Computed values

* GaPd$_{5}$Y$_{2}$ in I4mm: r2SCAN atomic volume 17.9 Å³/atom
* In$_{3}$Sc$_{3}$Y$_{2}$N$_{8}$ in C2/m, P$_{\mathrm{N}}$ (site 3 of 5), site fraction 1/16: PBEsol substitution energy 2.48 eV
* Al2GeSe in I-42d: HSE06 calculated lowest direct bandgap 1.99 eV, calculated band gap in the presence of spin-orbit coupling 1.79 eV
* CaMg2Ga6 in P6/mmm: r2SCAN N_3d(E$_{F}$) of Ca in states/(eV·Ca atom) 0.41, N_4s(E$_{F}$) of Ga in states/(eV·Ga atom) 0.060, N_4p(E$_{F}$) of Ga in states/(eV·Ga atom) 0.33